Calculated properties

According to r²SCAN, TcW4Ti2 in R-3m has a unit-cell volume (hexagonal axes) of 327.2 Å³ and a number of formula units Z of 3.
At the r2SCAN+rVV10 level, Mo5P3 in I4/mcm shows a conventional cell volume of 442.2 Å³ and a number of atoms in the cell of 32.
According to r²SCAN, Nd2Sc13Hf15N30 in C2/m has a volume of the unit cell (Z = 2) of 1420 Å³.
According to r²SCAN, MoW2N6 in P-62m has a cell volume V (Z = 1) of 85.50 Å³.
At the r²SCAN level, Pd2Ca3C12 in R-3m shows a unit-cell volume (hexagonal axes) of 626.8 Å³ and a number of formula units Z of 3.
According to HSE, AlScLa2O6 in R-3 has a unit-cell volume (hexagonal axes, Z = 3) of 360.4 Å³.
At the r²SCAN level, Cr8Ta3Zr in P-4m2 shows a conventional cell volume (12 atoms) of 167.5 Å³.
According to DFT-LDA, Ge2S3 in R-3 (remark: doubtful: it relaxed to a cell whose proportions differ from the given one's by over 8%) has a volume of the unit cell (hexagonal axes) of 571.2 Å³ and a number of atoms in the cell of 30.
At the HSE level, SbNO in I2_12_12_1 shows a unit cell volume (12 atoms) of 246.6 Å³.
According to r²SCAN, ZrRuGe in P-62m has a cell volume V of 148.9 Å³ and a number of formula units Z of 3.
At the r2SCAN+D3(BJ) level, Ag3Pd in P6_3/mmc shows a cell volume of 130.0 Å³, a number of formula units Z of 2 and a volume per atom of 16.25 Å³.
According to GGA-PBEsol, Si9C in Imm2 has a conventional cell volume (20 atoms) of 354.0 Å³.